compound, symmetry, method, remark, result
Ga2Al3BiSb3As, "P1, no. 1", r2SCAN, -, cell volume V 283.1 Å³; number of formula units Z 1
Si7Ge, P-43m, PBEsol, -, volume of the unit cell 162.8 Å³; number of atoms in the cell 8
LaCO, "C2/m, no. 12", r²SCAN+rVV10, -, volume of the conventional unit cell (Z = 4) 204.1 Å³
RbMnPuO6, "P312, no. 149", r2SCAN, -, volume of the conventional unit cell 148.0 Å³; number of atoms in the cell 9
Tl2Hg3S4, "C2/c, no. 15", revPBE+D3, -, unit cell volume 906.5 Å³; number of formula units Z 4
Rb2Pt3Se4, "Fmmm, no. 69", vdW-DF-cx, -, cell volume (Z = 4) 964.6 Å³
brookite titania, -, r²SCAN+U, -, volume of the unit cell (Z = 8) 258.5 Å³
CuAsS, P-3m1, HISS+SOC, -, cell volume V 115.8 Å³; number of atoms in the cell 6; volume per atom 19.30 Å³
Hf2Ir, "I4/mcm, no. 140", r2SCAN, -, unit-cell volume 238.0 Å³; number of formula units Z 4
MnCo2, "Cmmm, no. 65", r2SCAN, -, unit cell volume (12 atoms) 139.7 Å³
TiRh3, Pm-3m, LAK, -, volume of the unit cell 58.61 Å³; number of formula units Z 1; volume per atom 14.65 Å³
KLi2(OH)3, "Cmcm, no. 63", r²SCAN+rVV10, -, cell volume V (36 atoms) 348.8 Å³; volume per atom 9.690 Å³
SrAsO3, P1, r2SCAN, -, cell volume (Z = 2) 167.9 Å³
Cs2Ba3(P2O7)2, "P212121, no. 19", MS2, -, unit cell volume 1636 Å³; number of formula units Z 4
MgGeO2, Cm, rev-vdW-DF2, doubtful: it relaxed to a cell whose proportions differ from the given one's by over 8%, conventional cell volume (Z = 4) 217.7 Å³
CdSnS2, "C2/m, no. 12", N12, -, unit cell volume (16 atoms) 350.8 Å³; volume per atom 21.92 Å³
inverse perovskite Ti3InN, -, rVV10, -, unit cell volume (5 atoms) 74.78 Å³; volume per atom 14.96 Å³
Dy3Se2, R-3m, r²SCAN+rVV10, -, unit-cell volume (hexagonal axes) 386.2 Å³; number of formula units Z 3; volume per atom 25.75 Å³
Ti5Si2O, "Pnma, no. 62", r2SCAN, -, volume of the unit cell 447.4 Å³; number of formula units Z 4
chromium sulfur bromide, "Pmmn, no. 59", rev-vdW-DF2, -, unit cell volume (6 atoms) 132.3 Å³
In2GaAlSb4, Pmm2, r2SCAN, -, conventional cell volume 256.6 Å³; number of formula units Z 1; volume per atom 32.08 Å³
EuGeF6, "R-3m, no. 166", r²SCAN+rVV10, -, "conventional cell volume (hexagonal axes, 24 atoms) 293.3 Å³"
Cd2Hg2S3Se, "R3m, no. 160", PBE, -, cell volume (hexagonal axes) 656.5 Å³; number of formula units Z 3; volume per atom 27.35 Å³
HfZr2Ag, "P4/mmm, no. 123", OFR2, -, volume of the conventional unit cell (4 atoms) 83.49 Å³
NaSrSb, "P-62m, no. 189", r2SCAN, -, volume of the conventional unit cell (Z = 3) 287.0 Å³
15R-zinc sulphide, "R3m, no. 160", LDA, -, unit cell volume (hexagonal axes) 568.7 Å³; number of atoms in the cell 30
CaPtAu2, "P4/mmm, no. 123", r²SCAN+SOC, -, unit cell volume (4 atoms) 72.46 Å³; volume per atom 18.12 Å³
Mg5Zr3, "I4/mmm, no. 139", r2SCAN, -, cell volume V (Z = 2) 354.4 Å³; volume per atom 22.15 Å³
Hf3Fe2H8, Cmmm, r2SCAN, -, cell volume 212.7 Å³; number of atoms in the cell 26
Tl2YSbS4, "P2/m, no. 10", PBE, -, conventional cell volume (8 atoms) 212.6 Å³; volume per atom 26.57 Å³
Pb5SSe3Te, "I4mm, no. 107", HSE06, -, unit cell volume (20 atoms) 605.5 Å³
Ni2Si, P-62m, PET-OMat-S (machine-learned potential), -, cell volume V (9 atoms) 98.99 Å³